Calculated properties

boron magnesium oxide glass (B0.53Mg0.47O1.265) / r²SCAN with HSE06's shift (remark: a learned potential made the glass) / calculated Tauc gap 6.30 eV / refractive index at 633 nm 1.588
SiYON glass (31.7 at.% Si, 10.6 at.% Y, 14.4 at.% O and 43.3 at.% N) / r²SCAN with HSE06's shift (remark: a learned potential made the glass) / calculated Tauc gap 4.26 eV / refractive index at 633 nm 2.037
SiCaON glass (32.5 at.% Si, 3.6 at.% Ca, 54.3 at.% O and 9.6 at.% N) / r²SCAN with HSE06's shift (remark: a learned potential made the glass) / calculated Tauc gap 5.96 eV / refractive index at 633 nm 1.591
titanium bismuth oxide glass (Ti0.72Bi0.28O1.86) / r²SCAN with HSE06's shift (remark: a learned potential made the glass) / calculated Tauc gap 3.58 eV / refractive index at 633 nm 2.480
amorphous Hf61Ba27W12 oxide / r²SCAN with HSE06's shift (remark: a learned potential made the glass) / calculated Tauc gap 4.529 eV / refractive index at 633 nm 1.944
As-Se-Ge glass (35 at.% Se and 30 at.% Ge, balance As) / r²SCAN with HSE06's shift (remark: a learned potential made the glass; this method failed a lab check: Tauc gap, between like materials) / calculated Tauc gap 0.832 eV
Sc-doped Al2O3 glass (10 cation % Sc) / r²SCAN with HSE06's shift (remark: a learned potential made the glass) / calculated Tauc gap 6.098 eV / refractive index at 633 nm 1.719
Se-Te-Ge-Si glass (9 at.% Te, 8 at.% Ge and 8 at.% Si, balance Se) / r²SCAN with HSE06's shift (remark: a learned potential made the glass; this method failed a lab check: Tauc gap, between like materials) / calculated Tauc gap 1.440 eV